Calculated properties

Within PBE+D3(BJ), AlTaS₂Se₂ (#6) is found to have a cell volume of 123.7 Å³ and a number of formula units Z of 1.
Within DFT (PBEsol), Y₄SiGeS₂ (#65) is found to have a cell volume of 356.6 Å³ and a number of formula units Z of 2.